crystal & symmetry & system & theory & remark & result \\
\hline
In$_2$HfMg & P4/mmm & - & r2SCAN meta-GGA & - & colour CIELAB (L*) 80; colour CIELAB (a*) 1; colour CIELAB (b*) 0.00; colour CIELAB (C*) 1 \\
CoV$_5$Ge$_2$ & P-4m2 & constrained to the V$_5$CoSi$_2$ lattice & r2SCAN meta-GGA & - & mean distance to the nearest neighbour 2.372 Å; mean distance from the Ge site to its 12 nearest neighbours 2.581 Å \\
Pd$_5$SiBi & P4/mmm & - & r2SCAN meta-GGA & - & interband ε2 (3 eV) 12; interband ε2 (5 eV) 6.4 \\
LaMg4Ni2 & P42/mnm & - & r2SCAN meta-GGA & - & quadrupole coupling size (Mg) 6.71 MHz; highest NQR line (Mg) 1.93 MHz; field gradient Vzz (Ni) -3.75 ×10²¹ V/m²; field gradient's asymmetry (Ni) 0.59; quadrupole coupling size (Ni) 14.7 MHz; highest NQR line (Ni) 7.76 MHz \\
PdMgF$_6$ & P-31c & - & r2SCAN meta-GGA & - & field gradient Vzz (Mg) -0.43 ×10²¹ V/m²; field gradient's asymmetry (Mg) 0.00; quadrupole coupling size (Mg) 2.06 MHz; highest NQR line (Mg) 0.618 MHz; field gradient Vzz (F) 22.5 ×10²¹ V/m²; field gradient's asymmetry (F) 0.14 \\
C$_{16}$H$_{13}$N$_3$S & P-1 & - & r2SCAN+rVV10 & - & hole mass (along b) 4.5 m_e; hole mass (at 18° from [1−11]) 35 m_e \\
SnSc$_2$O & P3$_1$21 & - & r2SCAN meta-GGA & - & energy of formation -1.95 eV per atom \\
(0001)-oriented Nb$_2$Ba$_4$O$_9$ surface & P-3c1 & - & r2SCAN meta-GGA & - & surface energy 0.24 J/m² \\
Al$_2$AgTi & P4/mmm & - & r2SCAN meta-GGA & - & unscreened plasma energy of free electrons 4.41 eV; least unscreened plasma energy over polarisations 4.29 eV; lowest plasmon 15.92 eV; sunlight absorbed by an opaque piece 45 %; daylight through a 10 nm film 22 %; width of hyperbolic range 0.00 eV \\
(110)-oriented Nb$_3$Sb surface & Pm-3n & a half layer of Sb termination above Nb & r2SCAN meta-GGA & - & work function 4.31 eV \\
ordered Zr$_{0.625}$Ti$_{0.375}$N & P2/m & neutral vacant Ti site (site 1 of 3), supercell of 32 atoms & r2SCAN meta-GGA & - & density of states within about 0.4 eV of the Fermi level 0.311 states/eV per atom \\
Mn3Co2Ge5 & P3m1 & - & r2SCAN meta-GGA & - & density 6.78 g/cm³; energy above competing phases 102 meV/atom; cohesive energy 3.93 eV/atom; states at Fermi level 0.35 per eV per atom \\
RhLaSi$_2$ & R-3m & - & DFT (PBEsol) & - & resistivity at 300 K 31.1 μΩ cm \\
Zr2Co5B4 & Fmmm & - & r2SCAN meta-GGA & - & states at the Fermi level per eV per atom of its element (Zr 4d) 0.68; states at the Fermi level per eV per atom of its element (Co 3d) 0.49; states at the Fermi level per eV per atom of its element (B 2p) 0.11 \\
CrIn$_2$F$_5$ & P-1 & - & r2SCAN+U & - & mean Bader basin volume (In) 27.4 Å³; mean Bader basin volume (Cr) 7.5 Å³; mean Bader basin volume (F) 14.0 Å³ \\
(010)-oriented RuSnS surface & P2$_1$/c & SnS termination above Ru & r2SCAN meta-GGA & - & work function 4.55 eV \\
AlZrSc$_2$N & P4/mmm & - & r2SCAN meta-GGA & - & absorption of a small sphere in water (400 to 700 nm) 12 μm²/μm³; absorption of a small sphere in water (700 to 1350 nm) 3.8 μm²/μm³ \\
Ga$_2$LiCsS$_2$Cl$_4$ & P1 & - & HSE06 hybrid DFT & - & energy of formation -1.45 eV per atom \\
K6VBr8 & Fm-3m & - & r2SCAN+U+rVV10 & - & energy above hull 25 meV/atom; density 2.87 g/cm³ \\
NiLi$_2$Cs$_2$F$_6$ & C2/m & - & r2SCAN+U & - & field gradient Vzz (Cs) -7.33 ×10²¹ V/m²; field gradient's asymmetry (Cs) 0.27; quadrupole coupling size (Cs) 0.608 MHz; highest NQR line (Cs) 0.129 MHz; field gradient Vzz (Li) 0.104 ×10²¹ V/m²; field gradient's asymmetry (Li) 0.62 \\
UAsSe & I4/mmm & - & DFT (PBEsol) & - & density of states within about 0.2 eV of the Fermi level 1.923 states/eV per atom; spin polarisation near the Fermi level 79.91 %; shear modulus (Hill average) 53.66 GPa; Young's modulus (Hill average) 135.8 GPa; elastic constant C11 165.3 GPa; elastic constant C12 94.24 GPa \\
Pd$_3$NiO$_8$ & R-3m & - & r2SCANh & - & calculated band gap 2.51 eV \\
(311)-oriented AgPt$_4$La surface & F-43m & - & r2SCAN meta-GGA & - & surface energy 1.56 J/m² \\
PdRu$_2$Lu$_3$ & P4/mmm & - & r2SCAN meta-GGA & - & mean Bader basin volume (Lu) 14.0 Å³; mean Bader basin volume (Ru) 23.4 Å³; mean Bader basin volume (Pd) 23.4 Å³ \\
Mn2FeGe & F-43m & - & r2SCAN meta-GGA & doubtful & bulk modulus 138 GPa \\
MnSe$_2$O$_6$ & P2$_1$/c & - & r2SCAN+U & - & hole mass (at 5° from the normal to the bc plane) 2.1 m_e; hole mass (along b) 4.7 m_e; hole mass (at 5° from c) 4.9 m_e \\
XA-type CoFe$_2$Si & - & under biaxial strain of +1.5% in the (001) plane & DFT (PBEsol) & - & lowest optical phonon at the zone centre (negative if imaginary) 259.7 cm⁻¹ \\
spinel Rh$_2$MnO$_4$ & - & - & derived from the RPA on the spins' coupling (on r2SCAN+U's orbitals) & - & lead of the best antiparallel order over parallel spins by the RPA 7 meV per magnetic atom \\
Pu$_3$TlK$_2$O$_{12}$ & R-3m & - & r2SCAN meta-GGA & - & sizes of spin moments (with spin-orbit coupling, Pu) 0.95 μB; net spin moment (with spin-orbit coupling) 0.96 μB per formula unit \\
Ag$_2$PbS$_2$ & I4$_1$/amd & - & r2SCAN meta-GGA & - & energy of formation -0.32 eV per atom \\
Al$_2$Ca$_2$O$_5$ & Ima2 & hole transport & r2SCAN + spin-orbit coupling & - & highest power factor over relaxation time (300 K) 8.5 ×10¹⁰ W/(m K² s); highest power factor over relaxation time (600 K) 17 ×10¹⁰ W/(m K² s); highest power factor over relaxation time (900 K) 26 ×10¹⁰ W/(m K² s) \\
La$_{10}$Si$_{17}$ & Imm2 & - & r2SCAN meta-GGA & - & bulk modulus 78 GPa \\